Simulation summary

r²SCAN+rVV10 with HSE06 band edges run on YMgAlSe4 (Imma), N on Se's site, site 8h at 0 0.01 0.75 (remark: further charges may be stable) finished: E(0/-) - E_VBM = 0.40 eV, E_CBM - E(0/-) = 0.99 eV
r²SCAN+rVV10 run on monoclinic PdZrTe3 (P2_1/m) finished: total DOS at the Fermi energy calculated with SOC = 0.62 per eV per atom
r²SCAN+rVV10 run on monoclinic AgVTe4 (C2/m) finished: C44 = 24.2 GPa, C55 = 21.4 GPa, C66 = 19.4 GPa, C15 = -0.6 GPa, C25 = 9.6 GPa, C35 = 0.8 GPa
WC run on monoclinic ScAg3As2O8 (C2/m) finished: computed E_gap = 0.95 eV